Within r2SCAN, lanthanum copper gallium germanide (La₂Cu₄GaGe₃) [#115] is found to have a Vzz at the La nucleus of 5.63 ×10²¹ V/m², an asymmetry parameter of the electric field gradient at La of 0.58, a magnitude of e²qQ/h at the La site of 28.1 MHz, a La NQR frequency ν_NQR (highest line) of 5.80 MHz, a Vzz at the Ga nucleus of -8.80 ×10²¹ V/m² and an asymmetry parameter of the electric field gradient at Ga of 0.00.

intermetallic BaMg₄Ga₂ [#65] was studied in r2SCAN, where its Vzz at the Ba nucleus equals 5.19 ×10²¹ V/m², its asymmetry parameter of the electric field gradient at Ba equals 0.03, its magnitude of e²qQ/h at the Ba site equals 29.6 MHz, its Ba NQR frequency ν_NQR (highest line) equals 14.8 MHz, its Vzz at the Ga nucleus equals 3.79 ×10²¹ V/m² and its asymmetry parameter of the electric field gradient at Ga equals 0.12.

scandium hafnium palladium germanide (Sc₂HfPd₃Ge₃) [#38] was studied in r2SCAN, where its Vzz at the Sc nucleus equals 0.51 ×10²¹ V/m², its asymmetry parameter of the electric field gradient at Sc equals 0.35, its magnitude of e²qQ/h at the Sc site equals 2.72 MHz, its Sc NQR frequency ν_NQR (highest line) equals 0.576 MHz, its Vzz at the Hf nucleus equals -3.21 ×10²¹ V/m² and its asymmetry parameter of the electric field gradient at Hf equals 0.85.

Within r2SCAN, NdCrOSe₂ [#12] is found to have a Vzz at the O nucleus of 3.41 ×10²¹ V/m², an asymmetry parameter of the electric field gradient at O of 0.08, a magnitude of e²qQ/h at the O site of 2.11 MHz and an O NQR frequency ν_NQR (highest line) of 0.632 MHz.

Within r2SCAN, silver rhodium oxide (AgRhO₃) [#51] is found to have a Vzz at the Ag nucleus of -3.29 ×10²¹ V/m², an asymmetry parameter of the electric field gradient at Ag of 0.79, a Vzz at the Rh nucleus of -8.05 ×10²¹ V/m² and an asymmetry parameter of the electric field gradient at Rh of 0.57.

C14 Laves phase ZrTc₂ was studied in r2SCAN, where its Vzz at the Zr nucleus equals -0.52 ×10²¹ V/m², its asymmetry parameter of the electric field gradient at Zr equals 0.00, its magnitude of e²qQ/h at the Zr site equals 2.23 MHz and its Zr NQR frequency ν_NQR (highest line) equals 0.670 MHz.

Within r2SCAN, bismuth platinum oxide (Bi₂PtO₄) [#130] is found to have a Vzz at the Bi nucleus of -55.4 ×10²¹ V/m², an asymmetry parameter of the electric field gradient at Bi of 0.60, a magnitude of e²qQ/h at the Bi site of 565 MHz, a Bi NQR frequency ν_NQR (highest line) of 91.4 MHz, a Vzz at the O nucleus of -7.04 ×10²¹ V/m² and an asymmetry parameter of the electric field gradient at O of 0.45.

SrLaNi2Sb2 [P-3m1] was studied in r2SCAN, where its Vzz at the Sr nucleus equals -2.20 ×10²¹ V/m², its asymmetry parameter of the electric field gradient at Sr equals 0.00, its magnitude of e²qQ/h at the Sr site equals 16.2 MHz, its Sr NQR frequency ν_NQR (highest line) equals 2.70 MHz, its Vzz at the La nucleus equals -3.19 ×10²¹ V/m² and its asymmetry parameter of the electric field gradient at La equals 0.00.

Within r2SCAN+rVV10, lanthanum yttrium telluride (LaYTe₂) [#166] is found to have a Vzz at the La nucleus of -0.48 ×10²¹ V/m², an asymmetry parameter of the electric field gradient at La of 0.00, a magnitude of e²qQ/h at the La site of 2.39 MHz, a La NQR frequency ν_NQR (highest line) of 0.513 MHz, a Vzz at the Y nucleus of -0.16 ×10²¹ V/m² and an asymmetry parameter of the electric field gradient at Y of 0.00.

Within r2SCAN, intermetallic TiMnGa₂ [#123] is found to have a Vzz at the Ti nucleus of 2.32 ×10²¹ V/m², an asymmetry parameter of the electric field gradient at Ti of 0.00, a magnitude of e²qQ/h at the Ti site of 13.9 MHz, a Ti NQR frequency ν_NQR (highest line) of 2.97 MHz, a Vzz at the Mn nucleus of 3.09 ×10²¹ V/m² and an asymmetry parameter of the electric field gradient at Mn of 0.00.

Within r2SCAN, Cs₂LiMn(CN)₆ [#225] is found to have a Vzz at the C nucleus of -5.87 ×10²¹ V/m², an asymmetry parameter of the electric field gradient at C of 0.00, a Vzz at the N nucleus of -8.90 ×10²¹ V/m², an asymmetry parameter of the electric field gradient at N of 0.00, a magnitude of e²qQ/h at the N site of 4.40 MHz and a N NQR frequency ν_NQR (highest line) of 3.30 MHz.

Ta2MoB6 [P6/mmm] was studied in r2SCAN, where its Vzz at the Ta nucleus equals 11.4 ×10²¹ V/m², its asymmetry parameter of the electric field gradient at Ta equals 0.01, its magnitude of e²qQ/h at the Ta site equals 877 MHz, its Ta NQR frequency ν_NQR (highest line) equals 188 MHz, its Vzz at the Mo nucleus equals 1.49 ×10²¹ V/m² and its asymmetry parameter of the electric field gradient at Mo equals 0.10.

SrPdO(PO₄) [#15] was studied in r2SCAN, where its Vzz at the Sr nucleus equals -3.53 ×10²¹ V/m², its asymmetry parameter of the electric field gradient at Sr equals 0.99, its magnitude of e²qQ/h at the Sr site equals 26.0 MHz, its Sr NQR frequency ν_NQR (highest line) equals 3.97 MHz, its Vzz at the P nucleus equals -2.59 ×10²¹ V/m² and its asymmetry parameter of the electric field gradient at P equals 0.81.

Within r2SCAN, francium potassium copper fluoride (Fr₂KCuF₆) [#225] is found to have a Vzz at the F nucleus of 12.6 ×10²¹ V/m² and an asymmetry parameter of the electric field gradient at F of 0.00.

Ba₂Cu₃O₄Br₂ [#139] was studied in r2SCAN+U, where its Vzz at the Ba nucleus equals -4.30 ×10²¹ V/m², its asymmetry parameter of the electric field gradient at Ba equals 0.00, its magnitude of e²qQ/h at the Ba site equals 24.5 MHz, its Ba NQR frequency ν_NQR (highest line) equals 12.3 MHz, its Vzz at the O nucleus equals 8.61 ×10²¹ V/m² and its asymmetry parameter of the electric field gradient at O equals 0.58.

Within r2SCAN, Ra3Ga3NbSi2O14 [P321] is found to have a Vzz at the Ra nucleus of -22.3 ×10²¹ V/m², an asymmetry parameter of the electric field gradient at Ra of 0.58, a Vzz at the Ga nucleus of -7.18 ×10²¹ V/m², an asymmetry parameter of the electric field gradient at Ga of 0.07, a magnitude of e²qQ/h at the Ga site of 29.7 MHz and a Ga NQR frequency ν_NQR (highest line) of 14.9 MHz.